Computed values

Formula & Symmetry & Method & Result \\
\hline
Al$_3$Fe$_2$La$_3$ & C2/m & r2SCAN & T$_{MF}$ 841 K; Curie–Weiss temperature 841 K; magnon band width 529 meV \\
Br$_8$Fr$_3$Mn$_2$ & R$\bar{3}$m & r2SCAN & T$_{MF}$ 162 K; Curie–Weiss temperature 161 K \\